At the r2SCAN meta-GGA level, In₄Sr (I4/mmm) shows a conventional cell volume (Z = 2) of 291.9 Å³.
According to OFR2, SnAu₃ (Fm-3m) has a cell volume (16 atoms) of 302.0 Å³.